Simulation summary

[HSE06 hybrid DFT] MgO, Ti–N defect pair (TiMg–NO) (remark: shallow levels aren't counted): most positive stable charge state = 2 e, most negative stable charge state = -1 e
[HSE06 hybrid DFT] CaF2 (Fm-3m, #225), vacancy–Na defect pair (VCa–NaCa) (remark: the host may rearrange around Na_Ca–v_Ca(0); shallow levels aren't counted): most positive stable charge state = 0 e
[HSE06 hybrid DFT] diamond-cubic Ge (Fd-3m), B on Ge's site next to a vacancy of Ge (remark: shallow levels aren't counted): most positive stable charge state = 0 e, most negative stable charge state = -3 e
[HSE06 hybrid DFT] zinc blende Si0.5Ge0.5 (F-43m, #216), H–Sn defect pair (H_i–Sn_Ge), ordered alloy structure (remark: Sn_Ge–H_i(+1) can rearrange into a lower defect; shallow levels aren't counted): most positive stable charge state = 1 e
[HSE06 hybrid DFT] alpha-quartz SiO2 (P3221), N on O's site next to interstitial Li (remark: shallow levels aren't counted): most positive stable charge state = 1 e
[HSE06 hybrid DFT] cubic Y2O3, F–Al defect pair (FO–AlY) (remark: shallow levels aren't counted): most positive stable charge state = 2 e, most negative stable charge state = -1 e
[HSE06 hybrid DFT] C (Fd-3m), Mg on C's site next to Sn on C's site (remark: shallow levels aren't counted): most positive stable charge state = 2 e, most negative stable charge state = -2 e
[HSE06 hybrid DFT] diamond cubic Si (Fd-3m), As on Si's site next to interstitial F (remark: shallow levels aren't counted): most positive stable charge state = 2 e, most negative stable charge state = 0 e
[HSE06 hybrid DFT] ordered Hf0.5Zr0.5O2 (Pc, #7), Al–Al defect pair (AlHf–AlHf), ordered alloy structure (remark: the host may rearrange around Al_Hf–Al_Hf(0); shallow levels aren't counted): most positive stable charge state = 0 e